Simulation summary

r2SCAN with HSE06 band edges gives crystalline Zr3HfC4 on amorphous ZrO2 with 7 O/nm² between them (remark: a learned potential made the glass; doubtful) a Schottky barrier height for holes of 4.245 eV. r²SCAN predicts that SrCu(SeO$_3$)$_2$ (C2/c, no. 15) (calculated at 600 K) has an a-axis lattice thermal conductivity of a single 100 nm grain of 0.96 W/(m·K), a b-axis lattice thermal conductivity of a single 100 nm grain of 1.9 W/(m·K) and a c-axis κ$_{ph}$ within one 100 nm crystallite of 1.4 W/(m·K).